First-principles data

Task: estimate the DFT-r2SCAN result for Cl6 Sc1 Tl3 (P21/c).
Answer: volume of the conventional unit cell 606.8 Å³, number of formula units Z 2 and volume per atom 30.34 Å³